DFT (r2SCAN) gives LaRh2Si2 [I4/mmm] a unit-cell volume of 175.9 Å³ and a number of atoms in the cell of 10.
DFT (r2SCAN) predicts that NiAs-type vanadium monosulfide has a unit-cell volume of 53.01 Å³ and a number of atoms in the cell of 4.
DFT (r2SCAN) predicts that In3Al2SbAs4 [R3m] has a unit-cell volume (hexagonal axes) of 822.2 Å³ and a number of formula units Z of 3.
DFT-PBEsol gives Hg2BiSbO6 [R-3] a unit-cell volume (hexagonal axes, 30 atoms) of 419.8 Å³.
r2SCAN+rVV10 predicts that C4H4O5N [P-1] has a unit-cell volume of 255.1 Å³, a number of formula units Z of 2 and a volume per atom of 9.110 Å³.
DFT-PBE gives ZrBaGe2Si2 [Imm2] a unit-cell volume (12 atoms) of 272.2 Å³.
DFT (r2SCAN) predicts that ScTm3S6 [Ia-3] has a unit-cell volume (Z = 8) of 1886 Å³.
DFT (r2SCAN) gives Pt2CuAl [P4/mmm] a unit-cell volume (4 atoms) of 55.00 Å³.
PBE+U predicts that PZT 50/50 (Pb2ZrTiO6) [I4mm] has a unit-cell volume of 277.6 Å³ and a number of atoms in the cell of 20.
HSE06+D3 predicts that SnHf4S9Se [P3m1] has a unit-cell volume (15 atoms) of 347.3 Å³.
RPBE predicts that CeTl2P2S7 [P2_1/c] (remark: it relaxed far from the starting structure) has a unit-cell volume (Z = 4) of 1535 Å³ and a volume per atom of 31.97 Å³.
MACE-MPA-0 (machine-learned potential) predicts that HgCd3Te4 [R3m] has a unit-cell volume (hexagonal axes) of 885.1 Å³ and a number of atoms in the cell of 24.
vdW-DF predicts that Al6Ga3ZrHf2 [Fmmm] has a unit-cell volume of 876.1 Å³ and a number of formula units Z of 4.
DFT-PBE predicts that Al3NSb2 [P3m1] has a unit-cell volume of 137.8 Å³ and a number of atoms in the cell of 6.
DFT (r2SCAN) gives Y3Al [Cmcm] a unit-cell volume (Z = 4) of 467.0 Å³ and a volume per atom of 29.19 Å³.
MACE-MPA-0 (machine-learned potential) predicts that Zr6CSb [R-3] has a unit-cell volume (hexagonal axes) of 492.9 Å³, a number of formula units Z of 3 and a volume per atom of 20.54 Å³.